First-principles data

DFT (r2SCAN) predicts that ScRhIn5 in P4/mmm has an energy above hull of 0.0 meV/atom, a cohesive energy of 3.53 eV/atom, a states at Fermi level of 0.30 per eV per atom, an unenhanced Sommerfeld coefficient of 4.90 mJ/(mol K²) and a density of 7.86 g/cm³.
DFT (r2SCAN) gives Zn3AgTi2 in P4/mmm an energy above hull of 42 meV/atom, a cohesive energy of 2.97 eV/atom, a states at Fermi level of 0.43 per eV per atom, an unenhanced Sommerfeld coefficient of 6.12 mJ/(mol K²) and a density of 7.16 g/cm³.
DFT (r2SCAN) gives NiMo in P2_1/m an energy above hull of 41 meV/atom, a cohesive energy of 5.14 eV/atom, a states at Fermi level of 0.89 per eV per atom, an unenhanced Sommerfeld coefficient of 4.20 mJ/(mol K²) and a density of 9.97 g/cm³.
DFT (r2SCAN) predicts that Zr5Ga2Al in I4/mcm has an energy above hull of 53 meV/atom, a cohesive energy of 5.21 eV/atom, a states at Fermi level of 0.71 per eV per atom, an unenhanced Sommerfeld coefficient of 13.52 mJ/(mol K²) and a density of 6.24 g/cm³.
DFT (r2SCAN) predicts that BaCu3Zn2 in Cmcm has an energy above hull of 3 meV/atom, a cohesive energy of 2.91 eV/atom, a states at Fermi level of 0.42 per eV per atom, an unenhanced Sommerfeld coefficient of 6.00 mJ/(mol K²) and a density of 6.98 g/cm³.
DFT (r2SCAN) predicts that MgCo3B2 in P6422 has an energy above hull of 8 meV/atom, a cohesive energy of 4.91 eV/atom, a states at Fermi level of 0.34 per eV per atom, an unenhanced Sommerfeld coefficient of 4.74 mJ/(mol K²) and a density of 6.27 g/cm³.
DFT (r2SCAN) gives Rh13Ni3 in Amm2 an energy above hull of 33 meV/atom, a cohesive energy of 5.26 eV/atom, a states at Fermi level of 1.20 per eV per atom, an unenhanced Sommerfeld coefficient of 45.1 mJ/(mol K²) and a density of 11.84 g/cm³.
r2SCAN+rVV10 gives Sb3As2 in R-3m an energy above hull of 78 meV/atom, a cohesive energy of 2.83 eV/atom, a states at Fermi level of 0.45 per eV per atom, an unenhanced Sommerfeld coefficient of 5.25 mJ/(mol K²), a density of 6.84 g/cm³ and a formation energy with spin-orbit coupling of 0.072 eV/atom.
DFT (r2SCAN) predicts that Ga2Ru3Pa in P-3m1 has an energy above hull of 19 meV/atom, a cohesive energy of 5.69 eV/atom, a states at Fermi level of 0.36 per eV per atom, an unenhanced Sommerfeld coefficient of 5.10 mJ/(mol K²), a density of 11.85 g/cm³ and a formation energy with spin-orbit coupling of -0.554 eV/atom.
r2SCAN+rVV10 predicts that La5Si2Sb2 in Cmce has an energy above hull of 7 meV/atom, a cohesive energy of 5.12 eV/atom, a states at Fermi level of 0.67 per eV per atom, an unenhanced Sommerfeld coefficient of 14.22 mJ/(mol K²), a density of 6.07 g/cm³ and a formation energy with spin-orbit coupling of -1.080 eV/atom.
DFT (r2SCAN) gives Ga5Ba5As in P-6m2 an energy above hull of 42 meV/atom, a cohesive energy of 3.16 eV/atom, a states at Fermi level of 0.24 per eV per atom, an unenhanced Sommerfeld coefficient of 6.3 mJ/(mol K²) and a density of 5.65 g/cm³.
DFT (r2SCAN) predicts that Ca3Ce2PaN6 in C2/m has an energy above hull of 9 meV/atom, a cohesive energy of 5.73 eV/atom, a states at Fermi level of 0.55 per eV per atom, an unenhanced Sommerfeld coefficient of 15.5 mJ/(mol K²), a density of 6.26 g/cm³ and a formation energy with spin-orbit coupling of -1.630 eV/atom.
r2SCAN+rVV10 predicts that PaCa2LiTe4 in P2/m has an energy above hull of 56 meV/atom, a cohesive energy of 4.30 eV/atom, a states at Fermi level of 0.22 per eV per atom, an unenhanced Sommerfeld coefficient of 4.16 mJ/(mol K²), a density of 5.59 g/cm³ and a formation energy with spin-orbit coupling of -1.424 eV/atom.
DFT (r2SCAN) gives RhPd2Pt6 in C2/m an energy above hull of 21 meV/atom, a cohesive energy of 5.32 eV/atom, a states at Fermi level of 1.33 per eV per atom, an unenhanced Sommerfeld coefficient of 28.17 mJ/(mol K²), a density of 18.15 g/cm³ and a formation energy with spin-orbit coupling of -0.015 eV/atom.
DFT (r2SCAN) predicts that Rh2MnCr in P4/mmm has an energy above hull of 0.0 meV/atom, a cohesive energy of 4.69 eV/atom, a states at Fermi level of 1.08 per eV per atom, an unenhanced Sommerfeld coefficient of 10.16 mJ/(mol K²) and a density of 9.53 g/cm³.
DFT (r2SCAN) predicts that MgZnRhO4 in Imma has an energy above hull of 15 meV/atom, a cohesive energy of 4.57 eV/atom, a states at Fermi level of 0.13 per eV per atom, an unenhanced Sommerfeld coefficient of 2.17 mJ/(mol K²) and a density of 5.67 g/cm³.
DFT (r2SCAN) predicts that EuBi2O6 in P-31m has an energy above hull of 90 meV/atom, a cohesive energy of 4.20 eV/atom, a states at Fermi level of 0.36 per eV per atom, an unenhanced Sommerfeld coefficient of 7.65 mJ/(mol K²), a density of 7.98 g/cm³ and a formation energy with spin-orbit coupling of -1.455 eV/atom.
DFT (r2SCAN) gives Cu5La5O13 in P4/m an energy above hull of 18 meV/atom, a cohesive energy of 5.67 eV/atom, a states at Fermi level of 0.11 per eV per atom, an unenhanced Sommerfeld coefficient of 6.0 mJ/(mol K²) and a density of 7.24 g/cm³.
DFT (r2SCAN) predicts that InTi4PN2 in P-6m2 has an energy above hull of 60 meV/atom, a cohesive energy of 5.66 eV/atom, a states at Fermi level of 0.41 per eV per atom, an unenhanced Sommerfeld coefficient of 7.68 mJ/(mol K²) and a density of 5.72 g/cm³.
r2SCAN+rVV10 gives BaPdAgSb2 in P4/nmm an energy above hull of 0.0 meV/atom, a cohesive energy of 3.85 eV/atom, a states at Fermi level of 0.32 per eV per atom, an unenhanced Sommerfeld coefficient of 3.80 mJ/(mol K²), a density of 7.82 g/cm³ and a formation energy with spin-orbit coupling of -0.762 eV/atom.
DFT (r2SCAN) gives TiMnNaS4 in P2/m an energy above hull of 19 meV/atom, a cohesive energy of 4.25 eV/atom, a states at Fermi level of 0.18 per eV per atom, an unenhanced Sommerfeld coefficient of 3.01 mJ/(mol K²) and a density of 2.90 g/cm³.
DFT (r2SCAN) gives La2PtSi in P21/m an energy above hull of 43 meV/atom, a cohesive energy of 5.56 eV/atom, a states at Fermi level of 0.50 per eV per atom, an unenhanced Sommerfeld coefficient of 4.72 mJ/(mol K²), a density of 7.98 g/cm³ and a formation energy with spin-orbit coupling of -0.994 eV/atom.
DFT (r2SCAN) predicts that Al2Cu5Ni in Pbam has an energy above hull of 37 meV/atom, a cohesive energy of 4.15 eV/atom, a states at Fermi level of 0.37 per eV per atom, an unenhanced Sommerfeld coefficient of 6.96 mJ/(mol K²) and a density of 7.53 g/cm³.
DFT (r2SCAN) gives ZnAu2Ag in Cmmm an energy above hull of 36 meV/atom, a cohesive energy of 2.92 eV/atom, a states at Fermi level of 0.26 per eV per atom, an unenhanced Sommerfeld coefficient of 2.48 mJ/(mol K²), a density of 14.16 g/cm³ and a formation energy with spin-orbit coupling of -0.128 eV/atom.